Computed values

At the DFT-r2SCAN level, iron nickel rhodium nitride (FeNi2RhN) [P4/mmm] shows a nitrogen 2p occupation number per atom of 4.4 and a centre of gravity of the occupied N 2p states with respect to the Fermi energy of -6.51 eV.